Calculated properties

When Y10RuAl3 intermetallic (P63/mmc) is calculated with r²SCAN, the ΔE_hull is 0.0 meV/atom, the E_coh is 4.47 eV per atom, the D(EF) is 0.76 per eV per atom, the bare electronic specific heat coefficient γ is 25.1 mJ/(mol K²) and the theoretical density is 4.62 g/cm^3.
We ran r²SCAN on LaPd5As (P4/mmm) and found that its ΔE_hull is 59 meV/atom, its E_coh is 4.54 eV per atom, its D(EF) is 0.38 per eV per atom, its bare electronic specific heat coefficient γ is 6.23 mJ/(mol K²) and its theoretical density is 9.93 g/cm^3.
When BaNi2Si2 (P4/nmm) is calculated with r²SCAN, the ΔE_hull is 144 meV/atom, the E_coh is 4.59 eV per atom, the D(EF) is 0.47 per eV per atom, the bare electronic specific heat coefficient γ is 5.50 mJ/(mol K²) and the theoretical density is 5.38 g/cm^3.
When Ta2Nb5Fe intermetallic (Pbam) is calculated with r²SCAN, the ΔE_hull is 54 meV/atom, the E_coh is 6.56 eV per atom, the D(EF) is 0.96 per eV per atom, the bare electronic specific heat coefficient γ is 18.08 mJ/(mol K²), the theoretical density is 10.67 g/cm^3 and the spin-orbit-corrected formation energy per atom is 0.025 eV per atom.